Formula, Symmetry, Functional, Remark, Result
scandium nickel silicide (ScNi2Si2), No. 139, r²SCAN, -, unit cell volume (Z = 2) 137.1 Å³
Ba5Ga6, P63/mcm, r²SCAN, -, unit cell volume (22 atoms) 760.3 Å³
intermetallic BaMgGa4, No. 47, MACE-MPA-0 (machine-learned potential), -, unit cell volume 150.2 Å³; number of formula units Z 1
Na3SeF, No. 221, r²SCAN, -, unit cell volume 89.80 Å³; number of formula units Z 1
niobium nitride (Nb4N), No. 221, AM05, -, unit cell volume 76.89 Å³; number of atoms in the cell 5
beryllium mercury zinc telluride (BeHgZn2Te4), No. 5, GGA-PBE, -, unit cell volume (32 atoms) 964.7 Å³
NbSe2Cl2, P-1, r2SCAN+rVV10, -, unit cell volume 237.8 Å³; number of atoms in the cell 10
intermetallic TiNbRu3Ag, No. 38, HSE06, -, unit cell volume 178.4 Å³; number of atoms in the cell 12
tungsten molybdenum chromium nitride (WMo2CrN4), No. 156, GGA-PBE, doubtful, unit cell volume 77.56 Å³; number of formula units Z 1
intermetallic NbIrCo, No. 194, SevenNet-0 (machine-learned potential), -, unit cell volume (Z = 2) 85.03 Å³
intermetallic Ta3Mn2, No. 166, r²SCAN, -, unit cell volume (hexagonal axes) 225.7 Å³; number of atoms in the cell 15; volume per atom 15.05 Å³
CaAcZnGa, F-43m, r²SCAN, -, unit cell volume (Z = 4) 441.8 Å³; volume per atom 27.61 Å³
Zn3Hg5Se4Te4, No. 8, GGA-PBEsol, -, unit cell volume 932.1 Å³; number of formula units Z 2; volume per atom 29.13 Å³
intermetallic Mo2Co3Ag2, No. 160, r²SCAN, -, "unit cell volume (hexagonal axes, 21 atoms) 299.5 Å³"
intermetallic Ir2PtZn4, No. 65, GGA-PBEsol, -, unit cell volume (14 atoms) 207.5 Å³
lead calcium sulfide (PbCa3S4), No. 65, GGA-PBEsol, -, unit cell volume 373.2 Å³; number of atoms in the cell 16
HfCoAl4, Pmma, r²SCAN, -, unit cell volume 186.0 Å³; number of formula units Z 2
gallium niobium oxide (GaNbO4), No. 30, r²SCAN, -, unit cell volume 127.7 Å³; number of atoms in the cell 12
zirconium titanium oxide (Zr3TiO8), No. 65, GGA-PBEsol, -, unit cell volume 290.3 Å³; number of formula units Z 2
Sn7Ge7Si2, No. 156, GGA-PBEsol, -, unit cell volume 437.8 Å³; number of atoms in the cell 16; volume per atom 27.36 Å³
SiSn, No. 164, PET-OMat-S (machine-learned potential), -, unit cell volume (4 atoms) 110.2 Å³
BaPbO3, Imma, r²SCAN, -, unit cell volume 315.8 Å³; number of atoms in the cell 20
cesium magnesium germanide (Cs6MgGe8), No. 205, r²SCAN, -, unit cell volume 2567 Å³; number of formula units Z 4
TaV3Ga2C2, P3m1, HSE06, -, unit cell volume (8 atoms) 98.21 Å³
vacancy-ordered double perovskite Rb2SnCl6, -, SevenNet-0 (machine-learned potential), -, unit cell volume (Z = 4) 1147 Å³; volume per atom 31.85 Å³
SiS2, No. 227, r2SCAN+rVV10, -, unit cell volume (48 atoms) 832.8 Å³
tin vanadium oxide (Sn11VO24), No. 25, CHGNet 0.3.0 (machine-learned potential), -, unit cell volume 438.1 Å³; number of formula units Z 1
intermetallic TiV5W2, No. 139, MACE-MPA-0 (machine-learned potential), -, unit cell volume (16 atoms) 230.9 Å³; volume per atom 14.43 Å³
cadmium tin selenide (Cd14SnSe16), No. 28, r2SCAN+rVV10, -, unit cell volume 1766 Å³; number of formula units Z 2
Y2CoSe2F4, No. 6, r2SCAN+rVV10, -, unit cell volume (72 atoms) 1133 Å³; volume per atom 15.73 Å³
lanthanum copper zinc germanide (LaCuZnGe2), No. 119, r2SCAN+SOC, -, unit cell volume (Z = 2) 188.1 Å³
SrRu2Ge2, I4/mmm, GGA-PBEsol, doubtful: it relaxed to a cell whose proportions differ from the given one's by over 8%, unit cell volume 187.4 Å³; number of formula units Z 2